Simulation summary

tetragonal Li₂ClF (space group P4/mmm) | LAK | volume of the conventional unit cell (Z = 1) 50.81 Å³
CuSnO3 (space group Cc) | r2SCAN+U | cell volume 223.6 Å³ | number of formula units Z 4
monoclinic AlIn₅N₆ (space group Pm) | PBEsol | cell volume V 174.9 Å³ | number of formula units Z 1
rhombohedral Sn₄SiGe₅ (space group R3m) | PBEsol | volume of the conventional unit cell (hexagonal axes) 813.3 Å³ | number of formula units Z 3
rhombohedral SnPbPd₅ (space group R3m) | PBE | conventional cell volume (hexagonal axes) 387.1 Å³ | number of formula units Z 3 | volume per atom 18.43 Å³
hexagonal Lu₃BO₆ (space group P-62m) | PBE0 | cell volume V 371.7 Å³ | number of atoms in the cell 30
AuCu3-type Ga₃Lu | r2SCAN | unit cell volume (4 atoms) 72.16 Å³
monoclinic indium germanate | r2SCAN | unit cell volume (Z = 2) 286.7 Å³ | volume per atom 13.03 Å³
tetragonal ZnPd₃Ag₂ (space group P4/mmm) | LDA | unit-cell volume (Z = 1) 86.62 Å³ | volume per atom 14.44 Å³
monoclinic SbAs₃Te₆ (space group Cm) | PBEsol | volume of the unit cell (Z = 2) 575.2 Å³
Rb2TeI6 (space group Fm-3m) | r2SCAN | unit-cell volume (36 atoms) 1633 Å³ | volume per atom 45.37 Å³
orthorhombic RhTa (space group Pmma) | HSEsol | volume of the unit cell (Z = 6) 182.5 Å³
tetragonal Ru₃Pt₂ (space group I4/mmm) | SevenNet-l3i5 (machine-learned potential) | unit cell volume 147.4 Å³ | number of formula units Z 2
orthorhombic Ag₃Y₃Sr₂NaTe₉ (space group Pnma) | r2SCAN | unit-cell volume 2233 Å³ | number of formula units Z 4 | volume per atom 31.02 Å³
CaCoNiSiGe (space group P4mm) | MACE-MPA-0 (machine-learned potential) | unit cell volume (20 atoms) 317.4 Å³
rhombohedral potassium hexafluoroprotactinate(V) (space group R3) | r2SCAN | unit cell volume (hexagonal axes) 963.8 Å³ | number of formula units Z 6 | volume per atom 20.08 Å³
PrZrSb (space group I4/mmm) | r2SCAN+rVV10 | unit cell volume (12 atoms) 326.3 Å³
tetragonal HgAg₂O₂ (space group P4₁2₁2) | r2SCAN | unit-cell volume (Z = 4) 324.0 Å³
orthorhombic InNiSr (space group Pnma) | r2SCAN+rVV10 | cell volume (Z = 4) 273.4 Å³ | volume per atom 22.78 Å³
tetragonal GaK₂H₅ (space group P4/mmm) | SevenNet-0 (machine-learned potential) | unit cell volume (8 atoms) 125.9 Å³
trigonal ruthenium sesquisilicide (space group P-3m1) | AM05 | unit cell volume 69.16 Å³ | number of atoms in the cell 5 | volume per atom 13.83 Å³
wurtzite boron phosphide (space group P6₃mc) | r2SCAN | conventional cell volume 46.69 Å³ | number of formula units Z 2 | volume per atom 11.67 Å³
orthorhombic Al₆NiRhCo₄ (space group Imm2) | HSE06 (remark: doubtful) | unit cell volume 291.2 Å³ | number of atoms in the cell 24
Mg3Hg3Zn2O8 (space group P4mm) | MACE-MPA-0 (machine-learned potential) | unit cell volume 198.6 Å³ | number of formula units Z 1